Calculated properties

Task: estimate the GGA-PBEsol result for the vanadium aluminum oxide V2AlO4 (Imma) (remark: other calculations of this phase find no net moment).
Answer: magnetic moment 4.99 μB/formula unit

Task: estimate the r²SCAN result for the yttrium platinum sulfide Y6Pt2S (P21/c).
Answer: magnetic moment 1.19 μB/formula unit

Q: What does HSE give for TiK2Si3O9 (P63/m)?
A: The magnetic moment is 0.00 μB/formula unit.

Task: estimate the revTPSS result for Pt2NiCu3 intermetallic (P-3m1) (remark: another spin order may be lower).
Answer: magnetic moment 0.96 μB/formula unit

Q: What does GGA-PBE give for lithium hydrogen selenide (Ama2)?
A: The magnetic moment is 0.00 μB/formula unit.

Task: estimate the r²SCAN result for Mn4Fe2Sb3 (P-4m2).
Answer: magnetic moment 0.00 μB/formula unit

Q: What does r²SCAN give for the zirconium gallium carbide Zr4GaC3 (P63/mmc)?
A: The magnetic moment is 0.00 μB/formula unit.

Task: estimate the r²SCAN result for Ga2Ni3SbO8 (R-3m).
Answer: magnetic moment 0.00 μB/formula unit

Q: What does r2SCAN+rVV10 give for Ba2SrTi2O7 (I4mm)?
A: The magnetic moment is 0.00 μB/formula unit.

Q: What does MS0 give for Hf2FeCoAl8 (I4/mmm) (remark: another spin order may be lower)?
A: The magnetic moment is 1.22 μB/formula unit.

Task: estimate the PBEsol+SOC result for Hf2FeIr intermetallic (P4/mmm).
Answer: magnetic moment 0.73 μB/formula unit

Q: What does r2SCAN+U give for the sodium nickel oxide NaNi3O6 (C2/m) (remark: the magnetic order is undecided)?
A: The magnetic moment is 1.0 μB/formula unit.